PBE gives YGa2InN4 in Pmm2, no. 25 a cell volume of 95.32 Å³ and a number of atoms in the cell of 8.
r²SCAN+SOC predicts that LaNi2As2 in P-3m1, no. 164 has a cell volume (Z = 1) of 94.52 Å³.
r²SCAN gives CuNi3Al4 in Cmmm, no. 65 a cell volume of 192.0 Å³ and a number of atoms in the cell of 16.
PET-MAD-S 1.6 (machine-learned potential) gives LuCuSSe in I41md, no. 109 a cell volume of 322.3 Å³ and a number of formula units Z of 4.
r²SCAN predicts that TiMoVC2 in R3m, no. 160 has a cell volume (hexagonal axes, Z = 3) of 166.8 Å³ and a volume per atom of 11.12 Å³.
optB88-vdW gives LaRu2Al2B in P4/mmm a cell volume (Z = 1) of 102.5 Å³.
r²SCAN predicts that lithium hexafluoroarsenate(V) in R-3, no. 148 has a cell volume (hexagonal axes, 24 atoms) of 276.7 Å³.
r²SCAN predicts that Fe2Mn3Pd4 in C2/m, no. 12 (remark: not the ground state) has a cell volume (Z = 2) of 262.2 Å³.
PBEsol predicts that Ir2Rh in P-3m1 has a cell volume of 41.60 Å³, a number of atoms in the cell of 3 and a volume per atom of 13.87 Å³.
r²SCAN predicts that Cu6Zn7Al4Se8S8 in P1, no. 1 has a cell volume of 662.3 Å³ and a number of formula units Z of 1.
r²SCAN gives TlBa2IO6 in Fm-3m, no. 225 a cell volume (40 atoms) of 679.2 Å³.
PBE gives CdZn3O4 in Pm, no. 6 a cell volume of 106.8 Å³ and a number of formula units Z of 1.